crystal, space group, system, method, remark, result
BeCd4Se5, "I-4, tetragonal", -, r²SCAN+rVV10 and r²SCAN, -, "square of the largest thickness-shear coupling factor k 1.7 %; highest transverse thin-film piezoelectric coefficient e31,f 0.22 C/m²; largest energy harvesting figure of merit e31,f²/ε 0.6 GPa"
Pm-3m FeRh(110) on Fd-3m MgAl2O4(110), -, -, r²SCAN+rVV10, -, shortest interfacial contact distance 1.85 Å; interface dipole (ID) 0.43 eV
InNi2Ca2, "Immm, orthorhombic", -, r2SCAN, -, reflectance dip wavelength 520 nm; dip reflectance 50 %
NASICON-type RbSn2P3O12, -, Sn self-interstitial (Sn_i), r²SCAN with HSE06 band edges, further charges may be stable, (4+/2+) level relative to the valence band maximum 0.97 eV; (4+/2+) level's depth below the conduction band minimum 4.73 eV; (2+/0) level relative to the valence band maximum 3.66 eV; (2+/0) level's depth below the conduction band minimum 2.04 eV
RhSiTe3, "R-3, rhombohedral", absolute temperature 300 K, r²SCAN+rVV10, -, third-order force as a percentage of the second-order force for classical thermal displacements 16; 4ph percentage of the scattering rate of heat-carrying modes 4; coherences' conductivity κC as a percentage of total lattice thermal conductivity 0.00
junction between HgCdTe (Hg fraction 0.4375) and CdTe grown on CdTe(110), -, -, HSE06 + SOC, -, band offset CBM(CdTe) − CBM(Hg0.4375Cd0.5625Te) 0.526 eV; band offset VBM(Hg0.4375Cd0.5625Te) − VBM(CdTe) 0.224 eV; calculated band gap of Hg0.4375Cd0.5625Te 0.517 eV; calculated band gap of CdTe 1.27 eV
RbK5As2, P3m1, "(11-20) surface, 14.4 Å film", HSEsol, -, calculated Eg (direct) 0.331 eV
GaAlCu6Sr4, "Fmm2, orthorhombic", -, PET-OMAD-S (machine-learned potential), -, formation enthalpy -0.1 eV atom⁻¹
Ir2Pr5O12, "C2/m, monoclinic", -, r2SCAN, -, volume 15 A^3/atom
VSr2N3, "C2/c, monoclinic", -, r²SCAN + SOC, -, 900 K conductivity-to-relaxation-time ratio (undoped) 8.5e-05 ×10¹⁸ per Ω m s
WAgSr2O6, "C2/m, monoclinic", -, r2SCAN, -, me*[010] 1.5 mₑ; electron effective mass me* along the c direction 2.3 mₑ; effective mass of electrons normal to the (100) plane 18 mₑ
Al4InPt3Ca2, "P-4m2, tetragonal", -, r2SCAN, -, 3p-projected electron count per Al site in the occupied bands 2.3; barycentre of the filled part of the Al 3p band referenced to the Fermi energy -3.32 eV
ScY2N3, "Immm, orthorhombic", "(010)-oriented surface, outermost layer ScY2N3, subsurface ScY2N3, from the bulk band edges", HSE06, -, surface electron affinity 2.7 eV
WCs2OF6, "Cm, monoclinic", (010)-oriented surface, r2SCAN, -, surface energy 0.3 J/m²
Nb2V3Fe, P63/mmc, -, HSE06, -, DOS near EF (about ±0.4 eV) 0.640 states/eV per atom
Re2CuO8, "P-1, triclinic", -, r²SCAN+rVV10, -, nearest-neighbour bond length d(Re–O) 1.70 Å; nearest-neighbour bond length d(Cu–O) 1.93 Å